Computed values

Formula, Space group, Theory, Result
Cu2HgO4, "I41/a, No. 88", "r2SCAN, harmonic", ratio of the lowest phonon gap's upper edge to its lower (1 if there is no gap) by r2SCAN 1.18; zero-point energy by r2SCAN 63.9 meV per atom; vibrational entropy at 298 K by r2SCAN 151.2 J/(mol K)
ZrPdCuSn, "F-43m, No. 216", PBEsol+DMFT, electronic heat capacity coefficient γ 3.204 mJ/(mol K²)